Calculated properties

Task: estimate the r²SCAN+rVV10 result for the 121Sb Mössbauer parameters of Sr₂GaSbAs (space group P2₁/m, No. 11).
Answer: Sb IS vs. InSb 0.28 mm/s, Sb Mössbauer quadrupole coupling constant e²qQ 6.79 mm/s, electric field gradient V_zz at Sb -15.5 ×10²¹ V/m² and Sb quadrupolar asymmetry parameter η_Q 0.96

Task: estimate the DFT (r2SCAN) result for a (105)-oriented ErCo₂B₂ surface (space group I4/mmm, No. 139) (ISPIN = 1).
Answer: electron work function 3.37 eV

Q: What does hybrid DFT (HSE06) give for Hf₂ZrVSe₈ (space group C2/m, No. 12)?
A: The total magnetic moment per atom is 0.12 μB per atom.

Q: What does DFT (r2SCAN) give for Sc₂NiZn (space group P4/mmm, No. 123)?
A: The Sc-3d N(E_F) per eV per Sc atom is 0.75, the Ni-3d N(E_F) per eV per Ni atom is 0.43 and the Zn-3d N(E_F) per eV per Zn atom is 0.018.

Q: What does r²SCAN+rVV10 give for C₁₀H₈Br₂CuN₂ (space group C2/c, No. 15)?
A: The n(C 2p) per atom summed over filled states is 2.6, the occupied C 2p band center relative to the valence band maximum is -5.39 eV, the n(Br 4p) per atom summed over filled states is 5.6 and the occupied Br 4p band center relative to the valence band maximum is -1.51 eV.

Task: estimate the r²SCAN+U result for Li3NiOF3 (space group P4/mmm).
Answer: Li–F nearest-neighbor distance 1.96 angstrom and Ni–O nearest-neighbor distance 2.03 angstrom

Q: What does DFT (r2SCAN) give for FeGa₃As₄ (space group P4̄m2, No. 115)?
A: The ΔH_f is -0.28 eV atom⁻¹.

Task: estimate the DFT (r2SCAN) result for Ca₄MgSi₂N₆ (space group Fddd, No. 70).
Answer: root-mean-square displacement of Ca along one axis at 0 K 0.050 angstrom, root-mean-square displacement of Mg along one axis at 0 K 0.054 angstrom, root-mean-square displacement of Si along one axis at 0 K 0.041 angstrom and root-mean-square displacement of N along one axis at 0 K 0.057 angstrom

Task: estimate the DFT (r2SCAN) result for Sr₈Sc (space group I4/mmm, No. 139).
Answer: Sc-3d N(E_F) per eV per Sc atom 1.40 and Sr-4d N(E_F) per eV per Sr atom 0.83

Q: What does hybrid DFT (HSE06) give for RhPdAs (space group F-43m)?
A: The calculated band gap is 0.00 eV.

Q: What does r²SCAN with spin–orbit coupling give for holes in the valence band of CaSnTeO₆ (space group P312, No. 149) (remark: The holes are so heavy that they may hop rather than move in bands, which the calculation assumes)?
A: The thermopower at 300 K for a doping level of 1e+18 cm⁻³ is 752 μV K⁻¹, the thermopower at 300 K for a doping level of 1e+19 cm⁻³ is 553 μV K⁻¹, the thermopower at 300 K for a doping level of 1e+20 cm⁻³ is 357 μV K⁻¹ and the thermopower at 300 K for a doping level of 1e+21 cm⁻³ is 174 μV K⁻¹.

Q: What does r²SCAN+U give for Ba₂FeUO₆ (space group Fm3̄m, No. 225)?
A: The shear modulus is 73.0 GPa, the Young's modulus (Y) is 188 GPa, the Poisson's ratio is 0.29, the ρ is 7.50 g cm⁻³, the incompressibility K is 146 GPa and the universal anisotropy factor A_U is 0.00.

Task: estimate the r²SCAN+U result for NiCo3F8 (space group P1).
Answer: E_above_hull 109 meV/atom and ρ 3.94 g cm⁻³

Task: estimate the r²SCAN+rVV10 result for Cs₂HF (space group R3̄m, No. 166).
Answer: Cs–F nearest-neighbor distance 2.99 angstrom and Cs–H nearest-neighbor distance 3.11 angstrom

Q: What does optB88-vdW give for HfNb3Si2C6 (space group P3m1)?
A: The ΔH_f is -0.03 eV atom⁻¹.

Q: What does optB86b-vdW give for carbon dioxide-III?
A: The total magnetic moment per atom is 0.00 μB per atom.